DFT results

Q: What does DFT-PBEsol give for rhombohedral RuAgF6 [R-3]?
A: The cell volume (hexagonal axes, Z = 3) is 352.7 Å³ and the volume per atom is 14.69 Å³.

Task: estimate the SOGGA result for tetragonal VCo3Ga2 [P4/mmm].
Answer: cell volume 67.98 Å³ and number of atoms in the cell 6

Q: What does DFT-r2SCAN give for tetragonal FeCo5Ni2 [I4/mmm]?
A: The cell volume is 173.6 Å³ and the number of formula units Z is 2.

Task: estimate the GFN1-xTB (tight binding) result for rhombohedral ordered GaP0.8As0.2 [R3m].
Answer: cell volume (hexagonal axes, 30 atoms) 683.0 Å³ and volume per atom 22.77 Å³

Q: What does DFT-r2SCAN give for tetragonal TaMoC [P4/nmm]?
A: The cell volume is 77.10 Å³, the number of atoms in the cell is 6 and the volume per atom is 12.85 Å³.

Task: estimate the DFT-r2SCAN result for tetragonal HfAl2Ge [I4/mmm].
Answer: cell volume 135.1 Å³ and number of formula units Z 2

Task: estimate the r2SCAN+rVV10 result for orthorhombic Zr2CuGe4 [Cmcm].
Answer: cell volume (28 atoms) 477.7 Å³

Q: What does DFT-PBEsol give for KLiTe [P4/nmm]?
A: The cell volume is 174.7 Å³ and the number of atoms in the cell is 6.